Simulation summary

hexagonal BaSn3O4 [#190] | r²SCAN+rVV10 | net magnetic moment: 0.00 μB/formula unit
CsCl-type YRh | r²SCAN | net magnetic moment: 0.00 μB/formula unit
tetragonal Be2SiC2 [#137] | r²SCAN+rVV10 | net magnetic moment: 0.00 μB/formula unit
rhombohedral Ta3MoS8 [#160] | r²SCAN+rVV10 (remark: the magnetic order is undecided) | net magnetic moment: 0.00 μB/formula unit
trigonal BaMnWO6 [#149] | BEEF-vdW | net magnetic moment: 3.00 μB/formula unit
orthorhombic Na2Fe2O5 [#55] | r²SCAN+U | net magnetic moment: 0.00 μB/formula unit
cubic KNa2Bi [#225] | r²SCAN+rVV10 | net magnetic moment: 0.00 μB/formula unit
tetragonal WMn3Zn4 [#123] | r²SCAN (remark: another spin order may be lower) | net magnetic moment: 10.52 μB/formula unit
cubic HfFe4Zr [#216] | HSE | net magnetic moment: 8.00 μB/formula unit
B2 MnPd | r²SCAN+SOC (remark: not the ground state) | net magnetic moment: 4.54 μB/formula unit
monoclinic ZrAs2O5 [#14] | r²SCAN+rVV10 | net magnetic moment: 0.00 μB/formula unit
Ni2SiO5 [P-1] | r²SCAN+U (remark: the magnetic order is undecided) | net magnetic moment: 2.0 μB/formula unit
monoclinic CsCa(CO3)2 [#15] | r²SCAN | net magnetic moment: 1.0 μB/formula unit
orthorhombic WCo2Rh [#40] | r²SCAN | net magnetic moment: 0.00 μB/formula unit
hexagonal LuAgTl [#189] | r²SCAN | net magnetic moment: 0.00 μB/formula unit
tetragonal Al2Rh2Ni3Ag [#115] | GGA-PBEsol (remark: another spin order may be lower) | net magnetic moment: 0.80 μB/formula unit
tetragonal Mn3TiN3 [#129] | r²SCAN | net magnetic moment: 0.00 μB/formula unit
MnPt2Al4 [R-3m] | PBEsol+SOC (remark: other calculations of this phase find no net moment) | net magnetic moment: 1.94 μB/formula unit
orthorhombic CaVO3F [#62] | r²SCAN | net magnetic moment: 0.00 μB/formula unit
Y2Co2Sn [C2/c] | r²SCAN | net magnetic moment: 0.00 μB/formula unit
Cu2CdGeO4 [I-42m] | GGA-PBEsol | net magnetic moment: 0.00 μB/formula unit
hexagonal HfNiGa [#189] | r²SCAN | net magnetic moment: 0.00 μB/formula unit
CsGdNb6Cl18 [R3] | r²SCAN+rVV10 | net magnetic moment: 7.00 μB/formula unit
monoclinic CsBaP7 [#11] | r²SCAN+rVV10 | net magnetic moment: 0.00 μB/formula unit